Formula	Symmetry	System	Method	Remark	Result
Os₂PuGe₂	I4/mmm, No. 139	-	DFT-HSE06	-	electronic density of states near the Fermi level (within about 0.2 eV) 0.407 states/eV per atom; spin polarisation in the vicinity of the Fermi level 0.02 %; max. atomic spin moment ms 4.984 μB
Mn2ZnC	R-3m	(11-20) surface, 7.0 Å film	DFT-PBEsol	-	electronic density of states near the Fermi level (within about 0.2 eV) 0.567 states/eV per atom; spin polarisation in the vicinity of the Fermi level -18.27 %; max. atomic spin moment ms 2.464 μB
MgPb2Fe2S5	R3m	-	optB86b-vdW	-	electronic density of states near the Fermi level (within about 0.2 eV) 0.770 states/eV per atom; spin polarisation in the vicinity of the Fermi level -72.04 %; max. atomic spin moment ms 3.300 μB
cubic perovskite CrBaO₃	Pm3̄m, No. 221	-	DFT-r2SCAN	not the ground state	electronic density of states near the Fermi level (within about 0.2 eV) 0.690 states/eV per atom; spin polarisation in the vicinity of the Fermi level 100 %; max. atomic spin moment ms 1.901 μB
NiPtAgCuGa4	Pmm2	-	DFT-r2SCAN	-	electronic density of states near the Fermi level (within about 0.2 eV) 0.338 states/eV per atom
Cd₂Sn₂S₃Se	P4/mmm, No. 123	-	BEEF-vdW	-	electronic density of states near the Fermi level (within about 0.2 eV) 0.162 states/eV per atom
Cr₄ScC₄	I4/m, No. 87	-0.5% uniaxial strain parallel to [110]	DFT-PBEsol	-	electronic density of states near the Fermi level (within about 0.2 eV) 0.763 states/eV per atom; strain energy Es 0.163 meV/atom; σ_uniaxial (tensile > 0) -0.816 GPa
InMnNb	P6₃/mmc, No. 194	-	DFT-PBEsol	-	electronic density of states near the Fermi level (within about 0.2 eV) 0.737 states/eV per atom; max. atomic spin moment ms 2.858 μB; magneto-crystalline anisotropy energy per atom (positive values indicate an easy axis) -0.095 meV/atom; magnetocrystalline anisotropy energy per unit volume (positive values favor an easy axis) -0.915 MJ/m³; orbital part of the moment on the most strongly magnetic element 0.027 μB; VRH shear modulus G 50.29 GPa
Ni₂PdCo₂	C2/m, No. 12	-	PBEsol+SOC	-	electronic density of states near the Fermi level (within about 0.2 eV) 1.152 states/eV per atom; max. atomic spin moment ms 1.742 μB; maximum absolute m_orb over all atomic sites 0.080 μB
(101̄1) In₄CuPd₂ surface	R3̄m, No. 166	3.6 Å thick film	DFT-HSE06	doubtful	electronic density of states near the Fermi level (within about 0.2 eV) 0.415 states/eV per atom
FeLaGe₃	I4mm, No. 107	(001) plane strained biaxially by -2.25%	DFT-r2SCAN	-	electronic density of states near the Fermi level (within about 0.2 eV) 0.455 states/eV per atom; strain energy Es 12.53 meV/atom; average in-plane stress (tensile positive) -4.946 GPa
(112̄0) ZnCuHf surface	P6̄m2, No. 187	6.4 Å thick film	DFT-HSE06	-	electronic density of states near the Fermi level (within about 0.2 eV) 0.594 states/eV per atom